Formula, Space group, Functional, Result
LuCu2Si2, I4/mmm, r²SCAN, average self-force constant of Lu 111 N/m; average self-force constant of Cu 113 N/m; average self-force constant of Si 192 N/m
O3-sodium chromite, R-3m, r2SCAN+U, average self-force constant of Na 83 N/m; average self-force constant of Cr 357 N/m; average self-force constant of O 214 N/m
corundum-type In2O3, R-3c, r²SCAN, average self-force constant of In 259 N/m; average self-force constant of O 186 N/m
LaCO, C2/m, r²SCAN, average self-force constant of La 191 N/m; average self-force constant of C 474 N/m; average self-force constant of O 124 N/m
monoclinic B3 Li5 Na4 O9, C2/c, r²SCAN, average self-force constant of Na 56 N/m; average self-force constant of Li 90 N/m; average self-force constant of B 623 N/m; average self-force constant of O 300 N/m
trigonal K3 O9 U2 Zr1, P3m1, r2SCAN+U, average self-force constant of K 42 N/m; average self-force constant of U 550 N/m; average self-force constant of Zr 298 N/m; average self-force constant of O 138 N/m
tetragonal Cu2 O2 Sr1, I41/amd, r²SCAN, average self-force constant of Sr 96 N/m; average self-force constant of Cu 178 N/m; average self-force constant of O 185 N/m
BiCrO3, C2/c, r2SCAN+U, average self-force constant of Bi 183 N/m; average self-force constant of Cr 337 N/m; average self-force constant of O 179 N/m